DFT results

Task: estimate the r²SCAN result for ScWO3F3 (space group R3).
Answer: crystal density 4.62 g/cm^3, signed distance to the hull of all other phases (positive above) 46 meV/atom and E_coh 6.13 eV per atom

Q: What does PBEsol give for Nb6SnSb (space group Pm-3)?
A: The incompressibility is 183 GPa.

Q: What does mBJ give for NaN3 (space group R-3m) (+1% uniaxial strain along [0001])?
A: The average electron effective mass is 1.80 m_e.

Q: What does PBE+D3 give for a 2D form of ordered SnSe0.25S1.75 (space group P3m1) (2L)?
A: The cleavage energy E_cl is 0.3 J/m².

Task: estimate the r²SCAN result for Cu3AsSe4 (space group Pmn2_1).
Answer: atomic volume 21 Å3/atom

Task: estimate the r²SCAN result for ScNbNiC3 (space group P4/nmm).
Answer: net spin moment 0.0 μB per atom

Q: What does r2SCAN+rVV10 with independent particles and r2SCAN+rVV10's gap give for Nb2SeSI2 (space group Imm2)?
A: The high-frequency dielectric constant ε_∞ in the independent-particle approximation is 11.54 and the spread in the absorption edge across light polarizations is 0.34 eV.

Task: estimate the r²SCAN result for MgZn(SeCN)4 (space group P1).
Answer: ε_s 6

Q: What does HSE06@PBE give for the (10-10) surface of KAlMo2O8 (space group P-3m1) (4.9 Å film)?
A: The calculated minimum direct band gap is 2.145 eV.

Q: What does RPBE give for the (11-20) surface of GeSiCSn (space group P3m1) (3.7 Å film)?
A: The surface electron affinity (EA) is 3.9 eV.

Task: estimate the r²SCAN result for NaLaOsH6 (space group F-43m).
Answer: crystal density 6.05 g/cm^3, signed distance to the hull of all other phases (positive above) -113 meV/atom and E_coh 3.61 eV per atom

Q: What does PBE give for SrPb3Se4 (space group Pm-3m)?
A: The Voigt–Reuss–Hill shear modulus is 25.58 GPa, the aggregate Young's modulus Y (VRH) is 64.73 GPa, the highest phonon frequency at q = 0 for the cell used in the calculation is 147.3 cm^-1, the Poisson's ratio ν_H in the Hill approximation is 0.265, the longitudinal acoustic velocity (polycrystalline average) is 3.376 km s⁻¹ and the polycrystalline transverse sound velocity is 1.908 km s⁻¹.